intermetallic CaGa₂Al₂ (I4/mmm, #139) | GGA-PBE | unit cell volume: 202.2 Å³ | number of formula units Z: 2 | volume per atom: 20.22 Å³
MnSn(PO₄)₂ (P2₁/m, #11) | HSE | unit cell volume (Z = 2): 302.9 Å³